Calculated properties

Al2TeSe2 (I41md), interstitial Te, in the growth that favours it most by r2SCAN+rVV10 with HSE06 band edges → formation energy with Fermi level at valence band top (charge +3) 0.69 eV, formation energy with Fermi level at valence band top (charge +2) 0.36 eV, formation energy with Fermi level at valence band top (charge 0) 1.14 eV, formation energy with Fermi level at valence band top (charge -1) 3.63 eV, formation energy with Fermi level at valence band top (charge -2) 6.51 eV
molybdenum sulfide selenide (P-6m2), selenium-on-molybdenum antisite defect, 1a (0, 0, 0), allowed μ<sub>i</sub> giving the lowest defect ΔH<sub>f</sub> by r2SCAN+rVV10 with HSE06 band edges (remark: further charges may be stable) → formation energy with Fermi level at valence band top (charge 0) 3.67 eV, formation energy with Fermi level at valence band top (charge -1) 4.34 eV, formation energy with Fermi level at valence band top (charge -2) 5.65 eV
La<sub>2</sub>MgZnTe<sub>5</sub> (Cmc2<sub>1</sub>), magnesium-site vacancy, in the growth environment that most promotes this defect by r2SCAN+rVV10 with HSE06 band edges (remark: further charges may be stable) → formation energy with Fermi level at valence band top (charge +2) 1.60 eV, formation energy with Fermi level at valence band top (charge +1) 1.81 eV, formation energy with Fermi level at valence band top (charge 0) 1.76 eV, formation energy with Fermi level at valence band top (charge -1) 2.02 eV, formation energy with Fermi level at valence band top (charge -2) 2.19 eV
CuZn<sub>2</sub>GaS<sub>4</sub> (I-42m), magnesium on the copper site, in the growth environment that most promotes this defect by r2SCAN with HSE06 band edges → formation energy with Fermi level at valence band top (charge +1) -0.90 eV, formation energy with Fermi level at valence band top (charge 0) 1.69 eV, formation energy with Fermi level at valence band top (charge -1) 4.46 eV
Sn<sub>3</sub>GeO<sub>8</sub> (Immm), antimony on the tin site, 2a (0, 0, 0), allowed μ<sub>i</sub> giving the lowest defect ΔH<sub>f</sub> by r2SCAN with HSE06 band edges (remark: further charges may be stable) → formation energy with Fermi level at valence band top (charge +1) -2.87 eV
Bi2Ti2O7 (C2/m), Bi on Ti's site, in the growth that favours it most by r2SCAN with HSE06 band edges (remark: further charges may be stable) → formation energy with Fermi level at valence band top (charge +1) 0.69 eV, formation energy with Fermi level at valence band top (charge -1) 2.62 eV
Li<sub>5</sub>La<sub>5</sub>Si<sub>4</sub>N<sub>12</sub> (P-4b2), interstitial hydrogen, in the growth environment that most promotes this defect by r2SCAN with HSE06 band edges (remark: further charges may be stable) → formation energy with Fermi level at valence band top (charge +1) -1.18 eV, formation energy with Fermi level at valence band top (charge -1) 3.60 eV
barium tetragermanate (P321), germanium interstitial, in the growth environment that most promotes this defect by r2SCAN with HSE06 band edges (remark: further charges may be stable) → formation energy with Fermi level at valence band top (charge +4) -9.04 eV, formation energy with Fermi level at valence band top (charge +3) -6.37 eV, formation energy with Fermi level at valence band top (charge +2) -4.25 eV, formation energy with Fermi level at valence band top (charge +1) 0.53 eV, formation energy with Fermi level at valence band top (charge 0) 3.96 eV
InSbS<sub>3</sub> (Pnma), indium-site vacancy, in the growth environment that most promotes this defect by r2SCAN+rVV10 with HSE06 band edges (remark: further charges may be stable) → formation energy with Fermi level at valence band top (charge +3) -0.81 eV, formation energy with Fermi level at valence band top (charge +2) -0.07 eV, formation energy with Fermi level at valence band top (charge +1) 0.44 eV, formation energy with Fermi level at valence band top (charge 0) 2.37 eV, formation energy with Fermi level at valence band top (charge -1) 2.93 eV, formation energy with Fermi level at valence band top (charge -2) 4.41 eV
Ba<sub>3</sub>P<sub>6</sub>O<sub>6</sub>N<sub>8</sub> (P-3), samarium on the barium site, 1a position, fractional coordinates 0, 0, 0, equilibrated with the crystal's decomposition phases by r2SCAN with HSE06 band edges → formation energy with Fermi level at valence band top (charge 0) 2.83 eV, formation energy with Fermi level at valence band top (charge -1) 5.61 eV, formation energy with Fermi level at valence band top (charge -2) 10.34 eV, formation energy with Fermi level at valence band top (charge -3) 13.47 eV
LiMg<sub>2</sub>RuH<sub>7</sub> (P6<sub>3</sub>/mmc), lithium interstitial, μ<sub>i</sub> fixed by the host's decomposition phases by r2SCAN with HSE06 band edges → formation energy with Fermi level at valence band top (charge +1) -2.92 eV, formation energy with Fermi level at valence band top (charge 0) 1.27 eV
KSi<sub>2</sub>P<sub>3</sub> (C2/c), phosphorus-on-silicon antisite defect, 8f site at (0.22, 0.44, 0.63), most favorable growth conditions for the defect by r2SCAN with HSE06 band edges → formation energy with Fermi level at valence band top (charge +1) -0.56 eV, formation energy with Fermi level at valence band top (charge 0) 1.04 eV
cubic ZIS, lithium on the zinc site, in the growth environment that most promotes this defect by r2SCAN with HSE06 band edges → formation energy with Fermi level at valence band top (charge +3) -0.54 eV, formation energy with Fermi level at valence band top (charge +2) 0.46 eV, formation energy with Fermi level at valence band top (charge +1) 1.31 eV, formation energy with Fermi level at valence band top (charge -1) 1.52 eV
BaGa2Se4 (Cccm), Si on Ga's site, in the growth that favours it most by r2SCAN+rVV10 with HSE06 band edges (remark: further charges may be stable) → formation energy with Fermi level at valence band top (charge +1) -1.25 eV, formation energy with Fermi level at valence band top (charge -1) 3.99 eV
ScAsS3 (Pnma), Sc on As's site, in the growth that favours it most by r2SCAN+rVV10 with HSE06 band edges → formation energy with Fermi level at valence band top (charge +2) 0.62 eV, formation energy with Fermi level at valence band top (charge 0) 0.60 eV
YNiSb (F-43m), Se on Sb's site, in the growth that favours it most by r2SCAN with HSE06 band edges → formation energy with Fermi level at valence band top (charge +1) 1.14 eV, formation energy with Fermi level at valence band top (charge 0) 1.56 eV